DFT results

| Compound | Space group | System | Theory | Result |
|---|---|---|---|---|
| chalcopyrite CuGaS2 | I-42d | +1.5% biaxial strain in the (001) plane, other dimensions held | DFT-r2SCAN | lowest optical phonon at the zone centre (negative if imaginary) 82.35 cm⁻¹ |
| Au2POF5 | Imm2, no. 44 | constrained to the Ag2POF5 lattice | DFT-HSE06 | lowest optical phonon at the zone centre (negative if imaginary) -85.13 cm⁻¹ |
| CB4Cl6O | R3m, no. 160 | - | optB88-vdW | lowest optical phonon at the zone centre (negative if imaginary) 34.59 cm⁻¹ |
| HfThBr8 | I-4m2, no. 119 | constrained to the HfThCl8 lattice | PET-MAD-S 1.6 (machine-learned potential) | lowest optical phonon at the zone centre (negative if imaginary) -49.87 cm⁻¹ |
| SrPdH6 | R-3m, no. 166 | -2.25% uniaxial deformation along [0001] | DFT-PBEsol | lowest optical phonon at the zone centre (negative if imaginary) 93.01 cm⁻¹; mean electronic relative permittivity 6.136; long-wavelength refractive index (mean over directions) 2.477; birefringence (extraordinary less ordinary index) 0.114 |
| Mg2Ta2Ti | I4/mmm | - | DFT-HSE06 | lowest optical phonon at the zone centre (negative if imaginary) 49.13 cm⁻¹ |
| vanadium diselenide | Pbca, no. 61 | constrained to the HfSe2 lattice | DFT-r2SCAN | lowest optical phonon at the zone centre (negative if imaginary) 41.19 cm⁻¹ |
| lanthanum indate | P63/mmc, no. 194 | (0001) plane strained biaxially by -1.2% | DFT-PBEsol | lowest optical phonon at the zone centre (negative if imaginary) 67.73 cm⁻¹ |